First-principles data

According to r2SCAN+rVV10 shifted to the HSE06 gap, Rb₃Sc₂InS₆ (space group C2/m) has a n(589 nm, E ⊥ ab) of 2.29, a refractive index nb at 589 nm of 2.48 and an index of refraction for a-polarized light (589 nm) of 2.48.
At the r2SCAN shifted to the HSE06 gap level, Rb2TcCl2F4 (space group C2/m) shows a principal index of refraction at λ = 589 nm with vibration direction 25° from c of 1.58, a refractive index nb at 589 nm of 1.61 and a n(589 nm) at 22° from the a axis of 1.76.
At the r2SCAN shifted to the HSE06 gap level, K₃Ca₂IrO₆ (space group C2/m) shows a refractive index nb at 589 nm of 1.01, an index of refraction for a-polarized light (589 nm) of 1.58 and a n(589 nm, E ⊥ ab) of 2.14.
According to r2SCAN shifted to the HSE06 gap, Ba₅Nb₂O₁₀ (space group Cmc2₁) has an index of refraction for a-polarized light (589 nm) of 2.03, a refractive index nb at 589 nm of 2.06 and a n (E ∥ c, λ = 589 nm) of 2.06.
According to r2SCAN shifted to the HSE06 gap, Zn3(AsO4)2·4H2O (space group P-1) has a refractive index at 589 nm in a direction 34° from the b axis of 1.67, a n(589 nm) at 32° from the a axis of 1.68 and a principal index of refraction at λ = 589 nm with vibration direction 21° from c of 1.70.
According to r2SCAN+rVV10 shifted to the HSE06 gap, Rb₂HfI₂Cl₄ (space group I4/mmm) has a refractive index at 589 nm (E ⊥ c) of 1.88 and a n (E ∥ c, λ = 589 nm) of 1.98.
At the r2SCAN shifted to the HSE06 gap level, LaZrTa3O11 (space group C2) shows a refractive index nb at 589 nm of 2.12, an index of refraction for a-polarized light (589 nm) of 2.13 and a n (E ∥ c, λ = 589 nm) of 2.14.
At the r2SCAN+U shifted to the HSE06 gap level, Rb₂TlNiF₆ (space group R3̄) shows a refractive index at 589 nm (E ⊥ c) of 1.81 and a n (E ∥ c, λ = 589 nm) of 2.02.
According to r2SCAN shifted to the HSE06 gap, alpha-potassium lutetium tungstate has a principal index of refraction at λ = 589 nm with vibration direction 65° from c of 2.09, a n(589 nm) at 24° from the a axis of 2.15 and a refractive index nb at 589 nm of 2.15. When KLuW2O8 (C2/c) is measured, the refractive index is 2.03 (monoclinic I2/c, at 1000 nm, middle principal value).
According to r2SCAN+rVV10 shifted to the HSE06 gap, CsLa₂Ag₃S₅ (space group Cmcm) has an index of refraction for a-polarized light (589 nm) of 2.62, a refractive index nb at 589 nm of 2.57 and a n (E ∥ c, λ = 589 nm) of 2.69.
At the r2SCAN shifted to the HSE06 gap + spin-orbit coupling level, BaBiAlS₄ (space group P2₁/m) shows a refractive index nb at 589 nm of 2.88, a refractive index n at 589 nm for polarisation normal to (100) of 2.96 and a n (E ∥ c, λ = 589 nm) of 2.97.
According to r2SCAN+U shifted to the HSE06 gap, Ba₂Fe₂O₅ (dibarium ferrite) (space group C2/c) has a principal index of refraction at λ = 589 nm with vibration direction 42° from c of 1.97, a refractive index nb at 589 nm of 2.04 and a n(589 nm) at 41° from the a axis of 2.08.
At the r2SCAN shifted to the HSE06 gap level, NaSn₂(AsO₄)₃ (space group R3̄c) shows a refractive index at 589 nm (E ⊥ c) of 1.69 and a n (E ∥ c, λ = 589 nm) of 1.71.
According to r2SCAN+rVV10 shifted to the HSE06 gap, Cs₂PtVS₄ (space group Fddd) has an index of refraction for a-polarized light (589 nm) of 3.24, a refractive index nb at 589 nm of 2.53 and a n (E ∥ c, λ = 589 nm) of 2.28.
According to r2SCAN+rVV10 shifted to the HSE06 gap, C₈H₁₂MnN₂O₄S (space group Pmc2₁) has an index of refraction for a-polarized light (589 nm) of 1.74, a refractive index nb at 589 nm of 1.65 and a n (E ∥ c, λ = 589 nm) of 1.65.
According to r2SCAN shifted to the HSE06 gap, TlGeAsO₆ (space group P312) has a refractive index at 589 nm (E ⊥ c) of 2.13 and a n (E ∥ c, λ = 589 nm) of 2.17.
According to r2SCAN shifted to the HSE06 gap, BaCu₂F₈ (space group I4̄) has a refractive index at 589 nm (E ⊥ c) of 1.75 and a n (E ∥ c, λ = 589 nm) of 1.54.
According to r2SCAN+rVV10 shifted to the HSE06 gap, C₆H₁₀O₂S (space group Pnma) has an index of refraction for a-polarized light (589 nm) of 1.69, a refractive index nb at 589 nm of 1.62 and a n (E ∥ c, λ = 589 nm) of 1.71.
At the r2SCAN+U shifted to the HSE06 gap level, LiFeF3 (space group P21/m) shows a principal index of refraction at λ = 589 nm with vibration direction 12° from c of 1.48, a refractive index nb at 589 nm of 1.49 and a n(589 nm) at 12° from the a axis of 1.50.
At the r2SCAN shifted to the HSE06 gap level, NaLiZn2F6 (space group C2/c) shows a principal index of refraction at λ = 589 nm with vibration direction 5° from c of 1.38, a refractive index at 589 nm nearly normal to the bc plane of 1.38 and a refractive index nb at 589 nm of 1.39.
According to r2SCAN shifted to the HSE06 gap, LiAgPdCl₆ (space group P4₂nm) has a refractive index at 589 nm (E ⊥ c) of 2.55 and a n (E ∥ c, λ = 589 nm) of 2.02.
At the r2SCAN+rVV10 shifted to the HSE06 gap level, GeSb₂Se₄ (space group R3m) shows a refractive index at 589 nm (E ⊥ c) of 5.21 and a n (E ∥ c, λ = 589 nm) of 5.88.
According to r2SCAN shifted to the HSE06 gap, SrSiF (space group R3̄m) has a refractive index at 589 nm (E ⊥ c) of 3.81 and a n (E ∥ c, λ = 589 nm) of 3.50.
According to r2SCAN shifted to the HSE06 gap, Sr₂Ag₂NiO₂Se₂ (space group I4/mmm) has a refractive index at 589 nm (E ⊥ c) of 2.57 and a n (E ∥ c, λ = 589 nm) of 3.34.
At the r2SCAN+rVV10 shifted to the HSE06 gap level, Rb2YBiS4 (space group P2/m) shows a principal refractive index at 589 nm (axis nearly normal to the ab plane) of 2.43, a refractive index nb at 589 nm of 2.67 and a n(589 nm) at 4° from the a axis of 2.68.
According to r2SCAN+rVV10 shifted to the HSE06 gap, C₆H₄S₄ (space group P2₁/c) has a refractive index nb at 589 nm of 1.89, a n(589 nm) at 19° from the a axis of 2.36 and a principal index of refraction at λ = 589 nm with vibration direction 57° from c of 2.43.
According to r2SCAN shifted to the HSE06 gap, Na₂ZnRhF₇ (space group Imma) has an index of refraction for a-polarized light (589 nm) of 1.57, a refractive index nb at 589 nm of 1.55 and a n (E ∥ c, λ = 589 nm) of 1.53.
According to r2SCAN+rVV10 shifted to the HSE06 gap, RbPo (space group Pbam) has an index of refraction for a-polarized light (589 nm) of 2.47, a refractive index nb at 589 nm of 3.36 and a n (E ∥ c, λ = 589 nm) of 2.28.
According to r2SCAN+rVV10 shifted to the HSE06 gap, RbZnAuSe₂ (space group Cmme) has an index of refraction for a-polarized light (589 nm) of 2.69, a refractive index nb at 589 nm of 2.42 and a n (E ∥ c, λ = 589 nm) of 2.62.
At the r2SCAN shifted to the HSE06 gap level, Li₂PbSiSe₂S₂ (space group C2) shows a principal refractive index at 589 nm (axis nearly normal to the ab plane) of 2.76, a refractive index nb at 589 nm of 2.84 and a n(589 nm) at 6° from the a axis of 2.95.
At the r2SCAN+rVV10 shifted to the HSE06 gap level, C₈H₂₀N₂O₁₀ (space group P2₁/c) shows a n(589 nm) at 38° from the a axis of 1.54, a refractive index nb at 589 nm of 1.56 and a principal index of refraction at λ = 589 nm with vibration direction 21° from c of 1.59.
According to r2SCAN shifted to the HSE06 gap, LuCu₂O₄ (space group I4₁/a) has a refractive index at 589 nm (E ⊥ c) of 3.47 and a n (E ∥ c, λ = 589 nm) of 3.98.